Simulation summary

Compound & Space group & Functional & Result \\
\hline
Pb12Ta9O20F29 & I4/m & r²SCAN & E_hull 0.0 meV per atom; cohesion energy 5.57 eV atom⁻¹; calculated density 8.10 g cm⁻³; formation energy with SOC -2.818 eV atom⁻¹ \\
Ca6RuTe2 & P-62m & r2SCAN+rVV10 & E_hull 118 meV per atom; cohesion energy 3.52 eV atom⁻¹; calculated density 3.74 g cm⁻³; formation energy with SOC -0.734 eV atom⁻¹ \\
Ba5Ru2O10 & P63/mmc & r²SCAN & E_hull 9 meV per atom; cohesion energy 5.36 eV atom⁻¹; calculated density 6.31 g cm⁻³ \\
FrBiO3 & R-3 & r²SCAN & E_hull 0.0 meV per atom; calculated density 7.33 g cm⁻³; formation energy with SOC -1.105 eV atom⁻¹ \\